{"compound": "La₂Mg₁₅Zn₂", "space_group": "R3̄m", "method": "r2SCAN meta-GGA", "L* value": 87, "CIE 1976 a* coordinate": 2, "CIELAB b* (+ yellow, − blue)": 2, "C*_ab": 3}
{"compound": "Na₃YP₂O₈", "space_group": "C2/m", "method": "HSE06 hybrid DFT", "calculated VBM–CBM gap [eV]": 6.69}
{"compound": "Lu₂HfO₄Se", "space_group": "R3̄m", "method": "r2SCAN meta-GGA", "clamped-ion permittivity ε_∞ computed with the r2SCAN functional": 5.21}
{"compound": "defect chalcopyrite ZnIn₂Te₄", "method": "HSE06 + SOC", "conductivity-to-relaxation-time ratio (undoped, a direction, 900 K) [×10¹⁸ per Ω m s]": 0.00060, "σ_c/τ (undoped, 900 K) [×10¹⁸ per Ω m s]": 0.00042}
{"compound": "NbFeB₄", "space_group": "P6/mmm", "method": "r2SCAN meta-GGA", "reflectivity at 450 nm [%]": 54, "reflectivity at 550 nm [%]": 56, "reflectivity at 633 nm [%]": 57, "reflectivity at 650 nm [%]": 57}
{"compound": "Au₆Ga₂Al", "space_group": "P6̄2m", "method": "r2SCAN meta-GGA", "abs(C_Q) for Al [MHz]": 3.26, "highest zero-field quadrupole resonance frequency of the Al nuclei [MHz]": 0.978}
{"compound": "PtSnSe₄", "space_group": "C2/m", "system": "evaluated at temperature T = 300 K", "method": "r2SCAN+rVV10", "median phonon mean free path for heat conduction [nm]": 87, "median velocity of the phonons responsible for heat conduction [km/s]": 2.4, "median lifetime of heat-carrying phonons [ps]": 33}
{"compound": "Hf₂RhIrAs₂", "space_group": "Pm", "method": "HSE06 hybrid DFT", "calculated smallest direct band-gap energy E_g,dir [eV]": 0.56, "calculated fundamental gap including spin–orbit effects [eV]": 0.48, "calculated direct band gap with SOC [eV]": 0.48}
{"compound": "ZrV₄W", "space_group": "F4̄3m", "method": "r2SCAN meta-GGA", "average QTAIM charge of Zr [e]": 1.29, "average QTAIM charge of V [e]": -0.02, "average QTAIM charge of W [e]": -1.22}
{"compound": "Cd3BeSe4", "space_group": "P-43m", "system": "F on Se's site", "method": "r2SCAN+rVV10 with HSE06 band edges", "no-phonon line energy for electron trapping by the defect in charge state 0 [eV]": 1.19, "average vibrational quantum for electron capture by a centre of charge 0 [meV]": 21, "classical electron capture barrier ΔE_b (initial charge 0) [eV]": 0.03}
{"compound": "Zr2MnIr", "space_group": "P4/mmm", "method": "r2SCAN + SOC", "local orbital moment on Zr for spin quantisation along the a axis [Bohr magnetons]": -0.006}
{"compound": "antiperovskite Ca₃SnO", "system": "-4.5% [111] uniaxial strain", "method": "AM05+SOC", "remark": "without LO-TO splitting", "highest optical phonon frequency at Γ [cm^-1]": 317}
{"compound": "ordered ZnW₀.₅Mo₀.₅N₂", "space_group": "P6̄m2", "method": "AM05", "atomic volume [Å³/atom]": 9.7}
{"compound": "amorphous Zn₀.₆₇Ga₀.₂₆In₀.₀₇O₁.₁₆₅", "method": "r2SCAN+rVV10", "remark": "a learned potential made the glass; this method failed its lab check; its conductivities tend to be low", "100 K thermal conductivity by the Allen-Feldman (AF) method [W/m-K]": 0.466, "150 K thermal conductivity by the Allen-Feldman (AF) method [W/m-K]": 0.592, "200 K thermal conductivity by the Allen-Feldman (AF) method [W/m-K]": 0.673, "250 K thermal conductivity by the Allen-Feldman (AF) method [W/m-K]": 0.728, "400 K thermal conductivity by the Allen-Feldman (AF) method [W/m-K]": 0.810, "500 K thermal conductivity by the Allen-Feldman (AF) method [W/m-K]": 0.835}
{"compound": "Ba₃MgAu", "space_group": "C2/m", "method": "r2SCAN meta-GGA", "average QTAIM charge of Ba [e]": 0.85, "average QTAIM charge of Mg [e]": -1.14, "average QTAIM charge of Au [e]": -1.40}
{"compound": "Rb₂PtH₂", "space_group": "I4/mmm", "method": "r2SCAN+rVV10", "average volume of rubidium atoms by Bader partitioning [Å³]": 29.7, "average volume of platinum atoms by Bader partitioning [Å³]": 40.6, "average volume of hydrogen atoms by Bader partitioning [Å³]": 11.3}